{"formula": "Ge7 Rh2 Y3", "sg": "Cmmm, #65", "xc": "r²SCAN", "width of the hyperbolic frequency range [eV]": 0.00, "average interband ε₂ between 800 and 2500 nm": 35}
{"formula": "Co1 Er2 Ga8", "sg": "P4/mmm, #123", "xc": "r²SCAN", "E_form [eV per atom]": -0.49}
{"formula": "Cu1 H1 P1 Y1", "sg": "P4/nmm, #129", "xc": "r²SCAN", "plasma frequency [eV]": 0.55, "rms Fermi velocity ⟨v_F²⟩^(1/2) [×10⁵ m/s]": 2.23, "bulk resistivity × electron mean free path [×10⁻¹⁶ Ω m²]": 417, "smallest intraband plasma frequency [eV]": 0.30, "max. plasma freq. [eV]": 0.64, "ρ0λ along the best axis [×10⁻¹⁶ Ω m²]": 315}
{"formula": "Au1 F6 Zr1", "sg": "P-1, #2", "xc": "r2SCAN+rVV10", "net spin moment [μB per atom]": 0.00}
{"formula": "Bi1 Rb1 S4 Si1", "sg": "P21/c, #14", "xc": "r²SCAN", "incompressibility [GPa]": 18}
{"formula": "Ba2 O9 Ta5", "sg": "P4/mmm, #123", "xc": "r²SCAN", "crystallographic density Dx [g/cm^3]": 10.35, "energy relative to the most stable decomposition products [meV per atom]": 15, "E_coh [eV per atom]": 7.17, "density of states at the Fermi level [per eV per atom]": 0.13}
{"formula": "Ba1 F6 Pb1", "sg": "R-3m, #166", "xc": "r²SCAN", "me* [m_e]": 0.76}
{"formula": "Fe5 Ir1 Si2(112)", "sg": "P-4m2, #115", "xc": "r²SCAN", "surface energy σ [J m-2]": 2.10}
{"formula": "Ba7 O48 Ta16 Tc1", "sg": "Cm, #8", "xc": "r²SCAN", "remark": "the magnetic order is undecided", "net spin moment [μB per atom]": 0.00}
{"formula": "Al1 Sb1 Te1 Zn1", "sg": "R3m, #160", "case": "Al-on-Zn antisite defect, under the most favorable growth conditions for the defect", "xc": "r2SCAN+rVV10 with HSE06 band edges", "formation energy with the Fermi level at midgap [eV]": 0.49}
{"formula": "ScW24Mo7", "sg": "Fm-3m", "case": "(211) surface", "xc": "r²SCAN", "surface energy σ [J m-2]": 3.53}
{"formula": "Bi2 Hg1", "sg": "C2/c, #15", "xc": "r2SCAN+rVV10", "mercury 5d occupation number per atom": 10, "centroid of the occupied Hg 5d PDOS (EF = 0) [eV]": -7.24, "bismuth 6s occupation number per atom": 1.9, "centroid of the occupied Bi 6s PDOS (EF = 0) [eV]": -10.96, "bismuth 6p occupation number per atom": 3.2, "centroid of the occupied Bi 6p PDOS (EF = 0) [eV]": -2.78}
{"formula": "Al1 La2 Zn3", "sg": "Imm2, #44", "xc": "r²SCAN", "mean Bader atomic volume of lanthanum [Å3]": 25.2, "mean Bader atomic volume of zinc [Å3]": 24.6, "mean Bader atomic volume of aluminum [Å3]": 20.9}
{"formula": "Al1 In1 Te2", "sg": "R-3m, #166", "xc": "GGA-PBEsol", "lowest optical phonon frequency at Γ (imaginary shown as negative) [cm^-1]": 64.22}
{"formula": "Pd1 Pt3 Rh2", "sg": "P4/mmm, #123", "xc": "r²SCAN", "interband part of Im ε(ω) at a photon energy of 0.5 eV": 246, "interband part of Im ε(ω) at a photon energy of 0.75 eV": 119, "interband part of Im ε(ω) at a photon energy of 1 eV": 61, "interband part of Im ε(ω) at a photon energy of 1.25 eV": 40, "interband part of Im ε(ω) at a photon energy of 1.5 eV": 32, "interband part of Im ε(ω) at a photon energy of 2 eV": 23}
{"formula": "Mn1 Ti1 V1 W1", "sg": "F-43m, #216", "xc": "r²SCAN", "density of states at the Fermi energy [per eV per atom]": 0.67}
{"formula": "Co1 Ta1 Te2", "sg": "P21/c, #14", "xc": "r²SCAN", "remark": "With all its spins parallel, the crystal lies 21 meV per spin above this order in r2SCAN+rVV10, which is far less than in the model. So its spins don't follow the model, and none of these values can be relied on", "mean-field transition temperature TMF [K]": 310, "bandwidth of the spin-wave dispersion [meV]": 311, "spin-wave velocity vsw (maximum) [km s⁻¹]": 130}
{"formula": "orthorhombic MgGeN2(110)", "xc": "r²SCAN", "surface energy σ [J m-2]": 1.92}
{"formula": "B2 Cu1 Mg2 Ni5", "sg": "P4/mbm, #127", "xc": "r²SCAN", "theoretical band gap [eV]": 0.00}
{"formula": "F7 Ge1 Y1", "sg": "P21/c, #14", "xc": "r²SCAN", "incompressibility [GPa]": 64}
{"formula": "Mg1 Ru6 Si5", "sg": "Immm, #71", "xc": "r²SCAN", "real dielectric function ε1(633 nm)": 9.3, "imaginary part of the dielectric function at 633 nm": 7.0}
{"formula": "InGaZnO4", "sg": "P2/m", "case": "Zn on Ga's site next to a vacancy of In, an ordered alloy", "xc": "r²SCAN", "remark": "the host may rearrange around Zn_Ga–v_In(-1); Zn_Ga–v_In can rearrange into a lower defect", "metastable double acceptor level (-/2-) above Ev [eV]": 0.52}
{"formula": "La2 N3 Ti1", "sg": "Immm, #71", "xc": "r²SCAN", "crystallographic density Dx [g/cm^3]": 6.43, "energy relative to the most stable decomposition products [meV per atom]": 115, "E_coh [eV per atom]": 6.04}
{"formula": "As1 In2 N1", "sg": "P21, #4", "xc": "r2SCAN+rVV10", "mean atomic volume [Å³ per atom]": 21.7}